Calculated properties

Zn2SnO4 (space group I-42d, tetragonal) by HSE06 hybrid DFT -> unit cell volume 372.3 Å³, number of atoms in the cell 28